Calculations on SrMg₃SnN₄ (Cm) (+1.5% biaxial strain parallel to (001)) with GGA-PBEsol yield a softest optical mode frequency at q = 0 (negative if unstable) of 56.97 cm^-1.